{"formula": "CaFe3CuAl8", "sg": "I4/mmm", "case": "configurationally random alloy", "xc": "r²SCAN", "average magnitude of the local Fe spin moment (atomic spheres) [Bohr magnetons]": 2.07}
{"formula": "Sr4Ir0.75Rh0.25O6", "sg": "R-3c", "case": "random alloy", "xc": "r²SCAN", "average magnitude of the local Ir spin moment (atomic spheres) [Bohr magnetons]": 0.57, "average magnitude of the local Rh spin moment (atomic spheres) [Bohr magnetons]": 0.08, "average magnitude of the local O spin moment (atomic spheres) [Bohr magnetons]": 0.06}
{"formula": "LaV0.625Ti0.375O3", "sg": "P21/c", "case": "configurationally random alloy", "xc": "r²SCAN+U", "average magnitude of the local Ti spin moment (atomic spheres) [Bohr magnetons]": 0.06, "average magnitude of the local V spin moment (atomic spheres) [Bohr magnetons]": 1.80}
{"formula": "CuGa0.75Fe0.25S2", "sg": "I-42d", "case": "configurationally random alloy", "xc": "r²SCAN", "average magnitude of the local Fe spin moment (atomic spheres) [Bohr magnetons]": 3.45}
{"formula": "Gd0.25Bi1.75Sn2O7", "sg": "Fd-3m", "case": "random alloy", "xc": "r²SCAN", "remark": "The cell didn't keep the structure that is given, since the atoms of one kind of site moved 0.34 Å together, so its values are those of a distorted form", "average magnitude of the local Gd spin moment (atomic spheres) [Bohr magnetons]": 6.85}
{"formula": "BaSrCuO3", "sg": "Immm", "case": "random alloy", "xc": "r²SCAN", "average magnitude of the local Cu spin moment (atomic spheres) [Bohr magnetons]": 0.43}